Task: estimate the vdW-DF2 result for La3Pd2Ag (11-20) in R-3c (7.7-Å-thick slab).
Answer: calculated bandgap 0.00 eV

Experiment gives Al2O3 (C2/m) a band gap of 7.4 eV (θ).
Task: estimate the hybrid DFT (HSE06) result for Al2O3 in C2/m.
Answer: calculated bandgap 5.42 eV

Q: What does hybrid DFT (HSE06) give for K2InPu3O12 in C2?
A: The calculated bandgap is 2.18 eV.

Q: What does hybrid DFT (HSE06) give for delafossite CuCoO2?
A: The calculated bandgap is 2.44 eV.

Task: estimate the DFT-LDA result for CaGeSe2O8 in R-3m.
Answer: calculated bandgap 1.09 eV

Q: What does hybrid DFT (HSE06) give for Y2GeO5 in Pnma?
A: The calculated bandgap is 5.41 eV.

Measurements on AlN (F-43m) find a band gap of 5.34 eV (zinc blende, indirect).
Q: What does HSE06+D3 give for AlN in F-43m?
A: The calculated bandgap is 4.58 eV.

Task: estimate the hybrid DFT (HSE06) result for Li2Ca3PuO6 in C2/m.
Answer: calculated bandgap 3.64 eV

Task: estimate the hybrid DFT (HSE06) result for C6H15Cl3N3P3 in P-1.
Answer: calculated bandgap 4.18 eV

Task: estimate the hybrid DFT (HSE06) result for CoPt2Cu in Pmmm.
Answer: calculated bandgap 0.00 eV

Q: What does hybrid DFT (HSE06) give for Bi3InS6 in P21/m?
A: The calculated bandgap is 1.81 eV.

Task: estimate the hybrid DFT (HSE06) result for YIn3GaN5 in R3m (constrained to the ScIn3GaN5 lattice).
Answer: calculated bandgap 1.44 eV